First-principles data

Rh/GaP(110) Schottky contact / r2SCAN with HSE06 band edges (remark: this method failed a lab check: a barrier's change between two contacts on one III–V crystal; this method failed a lab check: a barrier's change between two nitrides or other such compounds on Si or Ge) / Φ_Bn: 1.35 eV / Φ_Bp: 0.88 eV
tetragonal Sc3Ga3Al2N8 (P-4), neutral vacant N site (next to 1 Al, 2 Ga and 1 Sc), supercell size: 32 atoms / r²SCAN / computed energy gap between occupied and unoccupied states: 0.019 eV
Mg2CdSe3 (Cc), Al on Mg's site, site 4a at 0 0.08 0, in the growth that favours it most / r2SCAN+rVV10 with HSE06 band edges / defect formation energy at the valence band maximum (q = +1): -1.87 eV / defect formation energy at the valence band maximum (q = 0): 0.97 eV
tetragonal Al2SiS (I-42d), calculated at 300 K / r²SCAN / lattice thermal conductivity κ_L: 24 W/(m·K) / phonon thermal conductivity of the isotopically pure crystal: 24 W/(m·K) / lattice contribution to the thermal conductivity with 100 nm grains: 12 W/(m·K) / lattice contribution to the thermal diffusivity: 15 mm²/s / C_V/V: 1.62 MJ/(m³ K) / heat-capacity-weighted anharmonic linewidth-to-frequency ratio in percent: 0.85
rhombohedral GeAs2Se4 (R-3m) / r2SCAN + spin-orbit coupling (remark: The undoped crystal's own electrons and holes change the coefficient by 10 μV/K or more up to 10¹⁸ per cm³ at 600 K and up to 10¹⁹ at 900 K, and the second set's often at heavier doping and lower temperature too. Those values, of which some even have their sign reversed, hang on the gap, and on giving electrons and holes the same relaxation time. r2SCAN usually makes a gap too narrow. HSE06 gives these bands a gap of 0.75 eV) / undoped c-axis Seebeck coefficient at 300 K: 712 uV/K / undoped c-axis Seebeck coefficient at 600 K: 384 uV/K / undoped c-axis Seebeck coefficient at 900 K: 217 uV/K
rhombohedral Cd2TeSe (R3m), hole-type charge carriers / HSE06 + spin-orbit coupling / maximum S²σ/τ at 300 K: 3.6 ×10¹⁰ W/(m K² s) / maximum S²σ/τ at 600 K: 10 ×10¹⁰ W/(m K² s) / maximum S²σ/τ at 900 K: 19 ×10¹⁰ W/(m K² s)
monoclinic SiSSe (C2/m), Si-site Bi, 1-in-12 replacement / r2SCAN+D3(BJ) / net spin magnetization integrated over the cell: 1 μB / maximum local spin moment: 0.227 μB
K2TlPaS4 (P2/m) / r2SCAN+rVV10 / principal component of the electric field gradient at the thallium site: -5.78 ×10²¹ V/m² / asymmetry parameter η of the Tl EFG tensor: 0.73 / principal component of the electric field gradient at the protactinium site: 29.2 ×10²¹ V/m² / asymmetry parameter η of the Pa EFG tensor: 0.91
orthorhombic KSrF3 (Pmmn), vacant F site, 2b position, fractional coordinates 0.25, 0.75, 0.09 / r2SCAN with HSE06 band edges (remark: By its imaginary polar vibration the perfect crystal would distort at 0 K, and these numbers are for the undistorted form) / number of unpaired electrons per defect of charge +1: 0.00 / number of unpaired electrons per defect of charge 0: 1 / number of unpaired electrons per defect of charge -1: 0.00
Ti3TlC (Pm-3m) / r²SCAN / rigidity modulus: 81 GPa / Young's modulus E: 208 GPa
hexagonal Tm6FeSb2 (P-62m) / r2SCAN+rVV10 / Fe local moment (4f moments not included): 2.45 μB
3C-silicon carbide, interstitial Ga (Ga_{i}) diffusion, triply positive / HSE06 (remark: this method missed its lab check) / migration energy for three-dimensional diffusion: 2.81 eV